Within r2SCAN+rVV10, Na₂Te (110) (Fm3̄m) (terminated by Na₂Te over Na₂Te) is found to have a direction-averaged surface stress (tensile positive) of 0.0 N/m.